Computed values

When SnCoSe3 (No. 11) is calculated with r²SCAN+rVV10, the interlayer spacing in the crystal is 8.94 Å and the shortest interatomic distance between layers is 3.74 Å.